SG4 run on MgAu2GeS4 in I-4, no. 82 (remark: doubtful: it includes the strain energy of another functional's geometry) finished: E_f = -0.33 eV/atom
r2SCAN+rVV10 run on Cs2InAlSe4 in C2, no. 5 finished: E_f = -1.24 eV/atom
r2SCAN+U run on NaCe(CO3)2 in Pmc21, no. 26 finished: E_f = -2.39 eV/atom
DFT (r2SCAN) run on CaFe4Al8 in I4/mmm finished: E_f = -0.30 eV/atom